Simulation summary

Compound; Symmetry; Case; Functional; E_ZPL (hole capture, initial charge -1) [eV]; Relaxation energy for hole capture in charge state -1 [eV]; Mean phonon energy ħω for hole capture at q = -1 [meV]; PL band maximum ħω_max for radiative capture of a VBM hole in charge state -1 [eV]; Emission FWHM at 300 K for hole capture in charge state -1 [eV]
BeSeO₃·H₂O; No. 19; substitutional Cu impurity at the Be site; r2SCAN with HSE06 band edges; 3.52; 1.13; 80; 2.38; 0.74